Computed values

Formula  Space group  System  Theory  Remark  Result
W2Ru6B  Fm-3m  -  r²SCAN  -  electronic density of states N(EF) with SO coupling 0.38 per eV per atom; cohesive energy including spin-orbit coupling 6.55 eV per atom
CaBi2SnO6  #146  -  r²SCAN  -  cell length a 5.894 Å; unit-cell parameter c 14.80 Å; calculated density 7.526 g/cm³; mean nearest-neighbour (NN) spacing 2.150 Å
Cd5Zn2S6Se  #160  uniaxial strain ε = -3% along [0001]  r²SCAN  -  orientationally averaged effective hole mass (harmonic average) 0.537 m_0; ΔE vs. the undeformed cell 5.714 meV per atom; applied uniaxial stress (σ > 0 for tension) -2.342 GPa
InSnBi2  P4/mmm  -  r2SCAN+rVV10  -  plasma energy ħω_p 8.29 eV; root-mean-square Fermi velocity 11.9 ×10⁵ m/s; figure of merit ρ0λ 8.92 ×10⁻¹⁶ Ω m²; smallest intraband plasma frequency 8.26 eV; largest intraband plasma frequency 8.35 eV; ρλ product along the best axis 8.75 ×10⁻¹⁶ Ω m²
Cm2SiAt2  P-3m1  -  r2SCAN+rVV10  -  real part of the relative permittivity at 633 nm 6.6; Im(ε) at 633 nm 3.6
Y4AsSe3  #65  -  r²SCAN  -  DOS at EF 0.42 per eV per atom
Ce3Ni2Si8  #65  -  r²SCAN  -  DOS at EF 0.51 per eV per atom
Y4SnCBi  #63  -  r²SCAN  -  volume 26 Å³/atom
Cd2Mg2HgZnS6  #8  -  GGA-PBEsol  -  volume 23 Å³/atom
Ba4P2O  Cmce  -  r2SCAN+SOC  The undoped crystal's own electrons and holes change the coefficient by 10 μV/K or more up to 10¹⁸ per cm³ at 900 K, and the second set's often at heavier doping and lower temperature too. Those values hang on the gap, and on giving electrons and holes the same relaxation time. r2SCAN usually makes a gap too narrow. HSE06 gives these bands a gap of 1.58 eV  S_undoped(900 K) with DOS scattering -687 μV/K
K3I2Br  #164  -  r2SCAN+rVV10 shifted to the HSE06 gap  -  static refractive index n(0) 1.69; high-frequency relative permittivity 2.87; 589 nm refractive index 1.73; zero-frequency electronic birefringence Δn(0) 0.002; birefringence Δn at 589 nm 0.003; Abbe value 30
C24H20BrNO3  #1  -  r2SCAN+rVV10 shifted to the HSE06 gap  -  direct absorption onset at α = 1 μm⁻¹ 5.15 eV; theoretical absorption threshold measured from the band-gap energy 0.04 eV; direct absorption onset at α = 10 μm⁻¹ 5.23 eV; α_dir(589 nm) 0.00 per μm; theoretical maximum power conversion efficiency of a 0.5 μm thick solar cell from direct absorption 0.0 %